Calculated properties

Rb2PbI2F2 [I4/mmm] | r²SCAN+rVV10 | hole mass (in the ab plane): 1.3 m_e | hole mass (along c): 23 m_e
ordered ZnTe0.5S0.5 [P-4m2] | r²SCAN | hole mass (in the ab plane): 0.38 m_e | hole mass (along c): 0.78 m_e
Ca2SiO4 (dicalcium silicate) [P21/c] | r²SCAN | hole mass (at 18° from a): 8.5 m_e | hole mass (along b): 16 m_e | hole mass (at 18° from the normal to the ab plane): 17 m_e
CaCuScTe3 [Pnma] | r²SCAN+rVV10 | hole mass (along b): 0.20 m_e | hole mass (along c): 1.1 m_e | hole mass (along a): 2.3 m_e